* Al₀.₀₆₂₅Ga₀.₉₃₇₅N/In₀.₁₂₅Al₀.₈₇₅N interface, (0001) orientation, at the in-plane lattice constant of AlN: HSE06 + spin-orbit coupling (remark: this method failed a lab check: barrier for holes) hole barrier from the first layer into the second layer 0.487 eV
* I-42d CdGeAs2(101) on Fm-3m SnF3(100): r2SCAN+rVV10 with HSE06 band edges hole barrier from the film into the substrate 2.69 eV, electron barrier from the substrate into the film -0.83 eV
* MgBe₂S₃ (Cc, No. 9), (331̄) facet, S termination above MgBe₂S, from the bulk band edges: DFT-HSE06 surface ionization potential (IP) 7.0 eV
* ZrNb₂Te₆ (P3̄1m, No. 162): r2SCAN+D4 (remark: the magnetic order is undecided) maximum local magnetic moment 0.41 μB, saturation magnetization 0.00 T, magnitude of the spin polarization at the Fermi level 0.00 %, energy gain of the FM state over the most stable alternative spin configuration -4 meV per magnetic atom
* CaYRhPd (P4mm, No. 99): DFT-r2SCAN reflectance at a wavelength of 450 nm 42 %, reflectance at a wavelength of 550 nm 55 %, reflectance at a wavelength of 633 nm 65 %, reflectance at a wavelength of 650 nm 66 %
* La₄FeGa₃O₁₂ (P1̄, No. 2): r2SCAN+U and HSE06 high-frequency dielectric constant ε∞ 4.57, ionic part of the relative permittivity 24.7, RI 2.14, double refraction 0.049, sub-bandgap reflectance 0.131, electronic polarizability 30.9 Å³ per formula unit
* Ba₂AgAu₃Al₄ (P4̄m2, No. 115): DFT-r2SCAN real dielectric function ε1(633 nm) -8.9, imaginary part of the dielectric function at 633 nm 16
* Ba₂Eu₂BiSbO (I4mm, No. 107): r2SCAN+rVV10 magnitude of the spin contribution to the europium magnetic moment in the presence of SOC 6.65 μB, net spin magnetic moment including spin–orbit interaction 13.94 μB per formula unit
* strontianite (strontium carbonate), oxygen-site nitrogen (N_O), multiplicity 4, Wyckoff letter c, fractional position 0.1, 0.25, 0.59: r2SCAN with HSE06 band edges (remark: further charges may be stable) free-to-bound emission linewidth at room temperature (electron capture in charge state 0) 0.84 eV
* W4Ni2C (Fd-3m): DFT-r2SCAN pressure shift rate of the highest-frequency vibrational mode 3.6 cm-1/GPa, mode Grüneisen parameter of the highest-frequency phonon 1.67, lowest Grüneisen parameter among modes from 50 cm-1 upward 1.17, bulk modulus B 328 GPa
* AlB2-type calcium diboride: r2SCAN+rVV10 total magnetic moment per atom 0.0 Bohr magnetons per atom
* half-Heusler HfIrSb (F-43m): DFT-r2SCAN ε(0) 20
* LaNi₂Sn (R3̄m, No. 166): DFT-PBEsol lowest optical phonon frequency at Γ (imaginary shown as negative) 77.02 cm⁻¹, ρab (phonon-limited, 300 K) 23.69 μΩ-cm, phonon contribution to the c-axis resistivity at room temperature 68.33 μΩ-cm, λe-ph 0.543, mean free path of electrons at room temperature 4.312 nm
* Mg₂Rh₅ZnB₂ (P4/mbm, No. 127): DFT-r2SCAN total magnetic moment per atom 0.0 Bohr magnetons per atom
* K₂Zn₃SnAs₄ (Cm, No. 8): r2SCAN+rVV10 atomic volume 25 Å³ per atom
* Hg4PbSe4Te (Imm2): optPBE-vdW E_f -0.1 eV per atom
* La₂Pt₃Ga₂ (Cmcm, No. 63): DFT-r2SCAN bulk resistivity times mean free path along the axis where the product is largest 35.8 ×10⁻¹⁶ Ω m²
* Pd₅Sn (Cmmm, No. 65): DFT-r2SCAN E_f -0.3 eV per atom
* anatase TiO2 (I41/amd), Al on Ti's site: r2SCAN with HSE06 band edges number of unpaired electrons per defect of charge +3 0.00, number of unpaired electrons per defect of charge +2 1, number of unpaired electrons per defect of charge +1 0.00, number of unpaired electrons per defect of charge -1 0.00
* Ca₅Au₂N₄ (P4/ncc, No. 130): DFT-r2SCAN electron effective mass for density of states calculations 1.5 m_e, conduction-band effective DOS at room temperature 4.8e+19 cm⁻³, ΔE to next CB 0.00 eV, effective mass of holes 4.4 m_e, hole DOS mass mdh 14 m_e, hole effective density of states (Nv) at room temperature 1.4e+21 cm⁻³
* EuPdIn₂ (Cmcm, No. 63): DFT-r2SCAN total magnetic moment per atom 1.8 Bohr magnetons per atom
* MnSbO₄ (Pnc2, No. 30): r2SCAN+U energy above hull (E_hull) 45 meV per atom, crystal density 6.11 g/cm3, formation enthalpy with spin-orbit coupling -1.777 eV per atom
* ScZr₂NbO (P4/mmm, No. 123): DFT-r2SCAN reflection dip wavelength λ_dip 450 nm, dip reflectance 52 %
* Sc3Ni2CuZn3 (P-62m): DFT-r2SCAN electric field gradient (EFG) Vzz at zinc nuclei 2.10 ×10²¹ V/m², Zn-site field-gradient asymmetry parameter 0.43, absolute value of the nuclear quadrupole coupling constant of zinc 6.19 MHz, highest nuclear quadrupole resonance frequency of zinc 1.80 MHz
* CaFeTi(PO4)3 (R3c): r2SCAN+U energy offset ΔE to the next same-spin valence band 0.02 eV
* La2CuZn5 (Cmcm): DFT-r2SCAN CIE L* 81, a* value 0.00, CIELAB b* 2, CIELAB chroma C* 2
* aluminium orthophosphate (Cmmm, No. 65): r2SCAN0 computed energy band gap 6.6 eV [measured: AlPO4 (phase not stated): optical gap 8.1 eV]
* NaCrF4 (P21/c), at 300 K: r2SCAN+U v_median of heat carriers along the axis of smallest κ 1.5 km s⁻¹, median phonon lifetime (heat-carrying modes, minimum-κ direction) 4.5 ps
* Mg₂ZrPt (Cmcm, No. 63): DFT-r2SCAN atomic volume 20 Å³ per atom
* BeAgAuGeS₄ (I4̄, No. 82): DFT-r2SCAN lowest optical phonon frequency at Γ (imaginary shown as negative) -48.45 cm⁻¹
* Sr₂Pt₆SbAs (Pmmn, No. 59): DFT-r2SCAN Pt 5d electron count per atom (filled states) 9.1, DOS-weighted average of E − EF over occupied Pt 5d states -3.15 eV, Sb 5s electron count per atom (filled states) 1.6, DOS-weighted average of E − EF over occupied Sb 5s states -10.57 eV, Sb 5p electron count per atom (filled states) 3.5, DOS-weighted average of E − EF over occupied Sb 5p states -4.26 eV
* CaAgZn₂Al (Imm2, No. 44): DFT (LDA) computed energy band gap 0.0 eV